[r2SCAN+D4] ThPo4Te (space group Cmcm, No. 63): net moment = 0.00 μB/formula unit
[r²SCAN] CaBeSi (space group P-6m2): net moment = 0.00 μB/formula unit